Simulation summary

crystal & space group & functional & result \\
\hline
Co5Ni4Rh & P1 & r²SCAN & plasma frequency 5.43 eV; root mean square (RMS) electron velocity on the Fermi surface 3.67 ×10⁵ m/s; ρ·λ 9.14 ×10⁻¹⁶ Ω m²; lowest plasma frequency ωp 5.13 eV; largest principal value of ωp 5.68 eV; ρ × λ (best axis) 7.85 ×10⁻¹⁶ Ω m² \\
Y₂Pt₄Zn₃ & Cmce, No. 64 & r²SCAN & plasma frequency 2.76 eV; root mean square (RMS) electron velocity on the Fermi surface 3.88 ×10⁵ m/s; ρ·λ 27.3 ×10⁻¹⁶ Ω m²; lowest plasma frequency ωp 2.31 eV; largest principal value of ωp 2.98 eV; ρ × λ (best axis) 23.6 ×10⁻¹⁶ Ω m² \\
Ni₁₂Ga₃Ge & P4/mmm, No. 123 & r²SCAN & plasma frequency 3.07 eV; root mean square (RMS) electron velocity on the Fermi surface 2.65 ×10⁵ m/s; ρ·λ 16.1 ×10⁻¹⁶ Ω m²; lowest plasma frequency ωp 2.72 eV; largest principal value of ωp 3.23 eV; ρ × λ (best axis) 14.7 ×10⁻¹⁶ Ω m² \\
SmNiP & P63/mmc & r²SCAN & plasma frequency 3.21 eV; root mean square (RMS) electron velocity on the Fermi surface 3.48 ×10⁵ m/s; ρ·λ 17.8 ×10⁻¹⁶ Ω m²; lowest plasma frequency ωp 2.24 eV; largest principal value of ωp 3.60 eV; ρ × λ (best axis) 14.5 ×10⁻¹⁶ Ω m² \\
La2YRh4Sn3 & P-4m2 & r²SCAN & plasma frequency 3.07 eV; root mean square (RMS) electron velocity on the Fermi surface 3.75 ×10⁵ m/s; ρ·λ 20.4 ×10⁻¹⁶ Ω m²; lowest plasma frequency ωp 2.23 eV; largest principal value of ωp 3.42 eV; ρ × λ (best axis) 16.5 ×10⁻¹⁶ Ω m² \\
La2Ga3Al & Fmmm & r²SCAN & plasma frequency 3.45 eV; root mean square (RMS) electron velocity on the Fermi surface 4.80 ×10⁵ m/s; ρ·λ 20.7 ×10⁻¹⁶ Ω m²; lowest plasma frequency ωp 2.96 eV; largest principal value of ωp 3.73 eV; ρ × λ (best axis) 17.9 ×10⁻¹⁶ Ω m² \\
HfTaN₂ & Pbcm, No. 57 & r²SCAN & plasma frequency 3.89 eV; root mean square (RMS) electron velocity on the Fermi surface 4.82 ×10⁵ m/s; ρ·λ 16.5 ×10⁻¹⁶ Ω m²; lowest plasma frequency ωp 1.82 eV; largest principal value of ωp 5.41 eV; ρ × λ (best axis) 8.80 ×10⁻¹⁶ Ω m² \\
Ca₆P₂N & P2₁/c, No. 14 & r2SCAN+rVV10 & plasma frequency 0.25 eV; root mean square (RMS) electron velocity on the Fermi surface 1.43 ×10⁵ m/s; lowest plasma frequency ωp 0.22 eV; largest principal value of ωp 0.29 eV; ρ × λ (best axis) 981 ×10⁻¹⁶ Ω m²; degree of transport spin polarisation 100 % \\